## BaNb$_6$ZnO$_9$ in Cm, no. 8, pair in the close arrangement
DFT (r2SCAN) results
minimum distance between the two zinc atoms: 2.936 Å